compound, symmetry, theory, result
Ni2SiP, Pmmn, DFT (r2SCAN), Im ε_inter at ħω = 3 eV 9.8; Im ε_inter at ħω = 5 eV 13
TaPdCu4, F-43m, EAM (force field), bulk modulus 145 GPa